First-principles data

Crystal & Space group & Method & Result \\
\hline
Cs16ClF15 & Fm-3m & r2SCAN meta-GGA & unit cell volume 3191 Å³; number of formula units Z 4 \\
orthorhombic Gd₃O₄ & Pnma & r2SCAN meta-GGA & unit-cell volume (Z = 4) 409.4 Å³ \\
RhCuAl4 & P3m1 & MS-B86bl & unit-cell volume 89.70 Å³; number of formula units Z 1; volume per atom 14.95 Å³ \\
orthorhombic Ag₃In₃AuSb & Pmm2 & PET-OMAD-S (machine-learned potential) & volume of the unit cell 167.8 Å³; number of atoms in the cell 8 \\
orthorhombic Pr₂Zn₃Ge₆ & Cmcm & r2SCAN meta-GGA & unit-cell volume 877.4 Å³; number of atoms in the cell 44 \\
IrSbTe & P213 & HSE06 hybrid DFT & unit-cell volume (Z = 4) 262.5 Å³ \\
monoclinic Sr₆MgFe₂WO₁₄ & C2 & r2SCAN+U & unit cell volume 619.7 Å³; number of atoms in the cell 48 \\
trigonal Ca₂PbI₆ & P3̄1m & HSE06+D3 & unit cell volume 386.3 Å³; number of atoms in the cell 9 \\
tetragonal InPbSe₂ & P4/mmm & r2SCAN meta-GGA & unit cell volume (4 atoms) 110.3 Å³ \\
AuCu2Sn & P3m1 & DFT (PBEsol) & cell volume V 65.54 Å³; number of atoms in the cell 4 \\
HgS & P3221 & optB88-vdW & volume of the unit cell 139.6 Å³; number of atoms in the cell 6 \\
cubic ZrH₂ & - & DFT (PBE) & cell volume V 111.1 Å³; number of formula units Z 4 \\
monoclinic Sn₂Ge₃Si₃ & Pm & DFT (PBE) & volume of the conventional unit cell 202.8 Å³; number of formula units Z 1; volume per atom 25.35 Å³ \\
cubic Ti₂MoAl & Fm3̄m & r2SCAN meta-GGA & cell volume V (Z = 4) 254.1 Å³ \\
Y2OsNiSi2Ge2 & Pm & HSE06 hybrid DFT & volume of the conventional unit cell 142.1 Å³; number of atoms in the cell 8 \\
orthorhombic Ca₂RhCuIn & Imm2 & r2SCAN meta-GGA & volume of the conventional unit cell (10 atoms) 220.5 Å³ \\
diamond (C) & - & r2SCAN meta-GGA & volume of the conventional unit cell (8 atoms) 45.12 Å³ \\
alpha-Sn & Fd-3m & r2SCANh & unit cell volume 279.9 Å³; number of atoms in the cell 8; volume per atom 34.99 Å³ \\
orthorhombic Cu₂SO₄ & Fddd & r2SCAN meta-GGA & unit-cell volume 703.9 Å³; number of atoms in the cell 56; volume per atom 12.57 Å³ \\
trigonal ordered Ta₀.₅Nb₀.₅C & P3̄m1 & revTPSS & cell volume V 46.75 Å³; number of atoms in the cell 4 \\
orthorhombic ZrSc₂N₃ & Immm & PET-OMat-S (machine-learned potential) & volume of the unit cell (12 atoms) 140.5 Å³; volume per atom 11.71 Å³ \\
cubic HfFeIrIn & F4̄3m & TM & volume of the unit cell 251.6 Å³; number of atoms in the cell 16 \\
1T-HfTe₂ & - & r2SCAN+rVV10 & cell volume 92.55 Å³; number of formula units Z 1 \\
Sr3V2O8 & R-3m & OFR2 & cell volume (hexagonal axes) 540.9 Å³; number of atoms in the cell 39; volume per atom 13.87 Å³ \\
trigonal InGaP₂ & P3m1 & DFT (PBE) & cell volume 94.35 Å³; number of formula units Z 1 \\
RuMo & R-3m & PET-OMAD-S (machine-learned potential) & unit cell volume (hexagonal axes, Z = 3) 86.22 Å³ \\
calcite-type ZnCO₃ & - & r2SCAN+rVV10 & unit cell volume (hexagonal axes) 276.9 Å³; number of formula units Z 6; volume per atom 9.230 Å³ \\
Zr2Ti4CuAgN2 & I4/mmm & DFT (PBEsol) & volume of the conventional unit cell 293.4 Å³; number of atoms in the cell 20 \\
monoclinic Fe₂Ni₃Ir₅ & C2/m & r2SCAN meta-GGA & unit cell volume 255.8 Å³; number of formula units Z 2 \\
cubic Au & Fm3̄m & SCAN & volume of the conventional unit cell 68.25 Å³; number of atoms in the cell 4; volume per atom 17.06 Å³ \\
BaScCuS3 & Cmcm & r2SCAN meta-GGA & conventional cell volume (24 atoms) 513.8 Å³ \\
orthorhombic Nd₃GaO₆ & Cmc2₁ & r2SCAN meta-GGA & unit cell volume 597.6 Å³; number of atoms in the cell 40; volume per atom 14.94 Å³ \\